Computed values

crystal & symmetry & theory & remark & result \\
\hline
orthorhombic Sc5IrPt2 & #55 & r2SCAN & - & states at the Fermi level 0.65 per eV per atom \\
Rb3CuMn2Cl9 & C2/m & r²SCAN+U shifted to the HSE06 gap & - & calculated onset above band gap 0.00 eV; onset of direct absorption at 10 per μm 2.06 eV; efficiency of an ideal solar cell 0.5 μm thick by direct absorption 31.3 % \\
P63/mmc YSF(0001) on P63/mmc InSe(0001) & - & r²SCAN+rVV10 with HSE06 band edges & - & valence offset (film less substrate) -0.937 eV; conduction offset (film less substrate) 1.47 eV \\
orthorhombic MoNiRh & #44 & r2SCAN & - & mean Bader charge (Mo) 0.76 e; mean Bader charge (Ni) -0.19 e; mean Bader charge (Rh) -0.57 e \\
orthorhombic CuCoMnO4 & #20 & r²SCAN+U & - & largest spin moment within a sphere 2.62 μB; mean spin splitting in the top 1 eV of filled states 0.017 eV; mean spin splitting in the bottom 1 eV of empty states 0.010 eV \\
SrCaAg2Zn2 & P-3m1 & r2SCAN & - & daylight through a 10 nm film 41 %; width of hyperbolic range 0.00 eV; mean interband ε2 from 800 to 2500 nm 25 \\
Fm-3m HfN(100) on I4mm BaSrTi2O6(100) [perovskite (110)] & - & r²SCAN+rVV10 & - & shortest distance across 1.98 Å; interface dipole -1.53 eV \\
monoclinic NaCaBiO3 & #15 & r2SCAN & - & field gradient Vzz (Na) 0.60 ×10²¹ V/m²; field gradient's asymmetry (Na) 0.02; quadrupole coupling size (Na) 1.52 MHz; highest NQR line (Na) 0.760 MHz; field gradient Vzz (Ca) 1.98 ×10²¹ V/m²; field gradient's asymmetry (Ca) 0.36 \\
trigonal TaMn8Ru3 & #156 & r2SCAN & - & magnetic moment 0.0 μB per atom \\
cubic NiCoCr4S8 & #216 & r2SCAN & - & nearest neighbours (Co–S) 2.27 Å; nearest neighbours (Ni–S) 2.27 Å; nearest neighbours (Cr–S) 2.40 Å \\
glassy SnO2–Al2O3–ZnO (61.4 mol% SnO2, 13.6 mol% Al2O3, 25 mol% ZnO) & - & r²SCAN+rVV10 & a learned potential made the glass & harmonic heat capacity (500 K) 0.525 J/(g K); harmonic heat capacity (600 K) 0.545 J/(g K) \\
trigonal Ca2MnO3 & #164 & HSE06 & - & elastic constant C44 65.58 GPa; largest spin moment on one atom 4.496 μB; Poisson's ratio (Hill average) 0.278; longitudinal speed of sound in a polycrystal 7.388 km/s; transverse speed of sound in a polycrystal 4.096 km/s; elastic Debye temperature 581.4 K \\
cubic CsGeBr3 & Pm-3m & r²SCAN+rVV10 & - & electron density of states mass 0.76 m_e; effective density of conduction states at 300 K 1.7e+19 per cm³; distance to the next conduction band 0.00 eV; hole mass 0.061 m_e; hole density of states mass 0.055 m_e; effective density of valence states at 300 K 3.2e+17 per cm³ \\
trigonal SrGa2Ge2 & #164 & r2SCAN & - & states at the Fermi level per eV per atom of its element (Sr 4d) 0.097; states at the Fermi level per eV per atom of its element (Ga 4s) 0.055; states at the Fermi level per eV per atom of its element (Ga 4p) 0.060; states at the Fermi level per eV per atom of its element (Ge 4s) 0.015; states at the Fermi level per eV per atom of its element (Ge 4p) 0.17 \\
monoclinic K2Co3ScF12 & #12 & r²SCAN+U & - & magnetic moment 0.0 μB per atom \\
monoclinic Pd4SnTe5 & #12 & r²SCAN+rVV10 & - & plasma frequency 3.62 eV; rms Fermi velocity 5.30 ×10⁵ m/s; resistivity times mean free path 21.8 ×10⁻¹⁶ Ω m²; lowest plasma frequency 2.45 eV; highest plasma frequency 4.59 eV; resistivity times mean free path along best axis 13.8 ×10⁻¹⁶ Ω m² \\